{"formula": "BaAsSe₃", "sg": "P2₁/c, no. 14", "xc": "r²SCAN+rVV10", "Cv(50 K) [J/(mol K)]": 58.0, "Cv(100 K) [J/(mol K)]": 91.5, "Cv(200 K) [J/(mol K)]": 113.0, "Cv(298 K) [J/(mol K)]": 119.0, "Cv(600 K) [J/(mol K)]": 123.0, "Cv(1000 K) [J/(mol K)]": 124.0}
{"formula": "C-type holmium(III) oxide (Ho2O3)", "xc": "r²SCAN", "Cv(50 K) [J/(mol K)]": 18.5, "Cv(100 K) [J/(mol K)]": 44.5, "Cv(200 K) [J/(mol K)]": 82.5, "Cv(298 K) [J/(mol K)]": 101.0, "Cv(600 K) [J/(mol K)]": 118.0, "Cv(1000 K) [J/(mol K)]": 122.0, "measured": "heat capacity 115.3 J/(mol K) (powder, 302.21 K)"}
{"formula": "Ag₃Sb", "sg": "Pmmn, no. 59", "xc": "r²SCAN", "Cv(50 K) [J/(mol K)]": 63.6, "Cv(100 K) [J/(mol K)]": 88.0, "Cv(200 K) [J/(mol K)]": 96.4, "Cv(298 K) [J/(mol K)]": 98.4, "Cv(600 K) [J/(mol K)]": 99.6, "Cv(1000 K) [J/(mol K)]": 99.6, "measured": "Ag3Sb (phase not stated): heat capacity 101.7 J/(mol K) (298 K)"}
{"formula": "RuCoNaCl₆", "sg": "C2, no. 5", "xc": "r²SCAN+U", "Cv(50 K) [J/(mol K)]": 63.0, "Cv(100 K) [J/(mol K)]": 135.0, "Cv(200 K) [J/(mol K)]": 192.6, "Cv(298 K) [J/(mol K)]": 208.8, "Cv(600 K) [J/(mol K)]": 220.5, "Cv(1000 K) [J/(mol K)]": 223.2}
{"formula": "AuGeSiP3", "sg": "Cm", "xc": "r²SCAN", "Cv(50 K) [J/(mol K)]": 34.2, "Cv(100 K) [J/(mol K)]": 67.2, "Cv(200 K) [J/(mol K)]": 111.0, "Cv(298 K) [J/(mol K)]": 129.0, "Cv(600 K) [J/(mol K)]": 144.0, "Cv(1000 K) [J/(mol K)]": 147.6}
{"formula": "CuAuGa2O4", "sg": "P-6m2", "xc": "r²SCAN", "Cv(50 K) [J/(mol K)]": 32.0, "Cv(100 K) [J/(mol K)]": 69.6, "Cv(200 K) [J/(mol K)]": 125.6, "Cv(298 K) [J/(mol K)]": 156.0, "Cv(600 K) [J/(mol K)]": 186.4, "Cv(1000 K) [J/(mol K)]": 194.4}
{"formula": "TiW3", "sg": "Fm-3m", "xc": "r²SCAN", "Cv(50 K) [J/(mol K)]": 22.8, "Cv(100 K) [J/(mol K)]": 59.6, "Cv(200 K) [J/(mol K)]": 86.0, "Cv(298 K) [J/(mol K)]": 93.2, "Cv(600 K) [J/(mol K)]": 98.0, "Cv(1000 K) [J/(mol K)]": 99.2}
{"formula": "BaYCo2O5", "sg": "P1", "xc": "r²SCAN+U", "Cv(50 K) [J/(mol K)]": 33.3, "Cv(100 K) [J/(mol K)]": 89.1, "Cv(200 K) [J/(mol K)]": 156.6, "Cv(298 K) [J/(mol K)]": 186.3, "Cv(600 K) [J/(mol K)]": 213.3, "Cv(1000 K) [J/(mol K)]": 220.5}
{"formula": "CaBaN₄", "sg": "C2, no. 5", "xc": "r²SCAN", "Cv(50 K) [J/(mol K)]": 25.8, "Cv(100 K) [J/(mol K)]": 64.8, "Cv(200 K) [J/(mol K)]": 105.6, "Cv(298 K) [J/(mol K)]": 120.0, "Cv(600 K) [J/(mol K)]": 136.2, "Cv(1000 K) [J/(mol K)]": 143.4}
{"formula": "Y₂Te₃ (yttrium sesquitelluride)", "sg": "C2/m, no. 12", "xc": "r²SCAN+rVV10", "Cv(50 K) [J/(mol K)]": 59.5, "Cv(100 K) [J/(mol K)]": 99.0, "Cv(200 K) [J/(mol K)]": 117.5, "Cv(298 K) [J/(mol K)]": 121.5, "Cv(600 K) [J/(mol K)]": 124.0, "Cv(1000 K) [J/(mol K)]": 124.5}
{"formula": "X2 phase YSO (Y2SiO5)", "xc": "r²SCAN", "Cv(50 K) [J/(mol K)]": 20.0, "Cv(100 K) [J/(mol K)]": 58.4, "Cv(200 K) [J/(mol K)]": 113.6, "Cv(298 K) [J/(mol K)]": 143.2, "Cv(600 K) [J/(mol K)]": 180.0, "Cv(1000 K) [J/(mol K)]": 192.0}
{"formula": "BaIn2O4", "sg": "Pnma", "xc": "r²SCAN", "Cv(50 K) [J/(mol K)]": 27.3, "Cv(100 K) [J/(mol K)]": 68.6, "Cv(200 K) [J/(mol K)]": 123.2, "Cv(298 K) [J/(mol K)]": 146.3, "Cv(600 K) [J/(mol K)]": 166.6, "Cv(1000 K) [J/(mol K)]": 171.5}